ilmenite-type TiMgO3, element: Ti by PBEsol, harmonic, at constant volume → isochoric heat capacity at T = 298 K from harmonic lattice dynamics (DFT-PBEsol) 92.0 J/(mol K) [measured: heat capacity = 91.19 J/(mol K) (298 K)]
Ni14CrV (P4/mmm) by r²SCAN → energy above the hull (EAH) 29 meV per atom, energy of cohesion 4.61 eV atom⁻¹, N(EF) 1.27 per eV per atom, γ_band 48.0 mJ/(mol K²), volumetric mass density 8.94 g/cm^3
InNi2Mg (P63/mmc) by r²SCAN → energy above the hull (EAH) 50 meV per atom, energy of cohesion 3.50 eV atom⁻¹, N(EF) 0.60 per eV per atom, γ_band 5.68 mJ/(mol K²), volumetric mass density 7.09 g/cm^3
IrCa2B10 (Pbam) by r²SCAN → energy above the hull (EAH) 57 meV per atom, energy of cohesion 6.11 eV atom⁻¹, N(EF) 0.17 per eV per atom, γ_band 5.1 mJ/(mol K²), volumetric mass density 4.63 g/cm^3, heat of formation with spin-orbit effects included -0.477 eV atom⁻¹
Au2Rh2Sr3Ge4 (Immm) by r²SCAN → energy above the hull (EAH) 5 meV per atom, energy of cohesion 4.30 eV atom⁻¹, N(EF) 0.36 per eV per atom, γ_band 9.3 mJ/(mol K²), volumetric mass density 7.95 g/cm^3, heat of formation with spin-orbit effects included -0.799 eV atom⁻¹
Sr4Mn3Ge3O15 (P63/m) by r2SCAN+U → energy above the hull (EAH) 0.0 meV per atom, N(EF) 0.14 per eV per atom, γ_band 8.5 mJ/(mol K²), volumetric mass density 4.82 g/cm^3
AgCu4Er (F-43m) by r²SCAN → energy above the hull (EAH) 0.0 meV per atom, N(EF) 0.56 per eV per atom, γ_band 7.98 mJ/(mol K²), volumetric mass density 10.07 g/cm^3
Co2PtNi (P4/mmm), -2.4% biaxial strain in the (001) plane, other dimensions held by PBEsol+DMFT → Sommerfeld coefficient γ 78.80 mJ/(mol K²)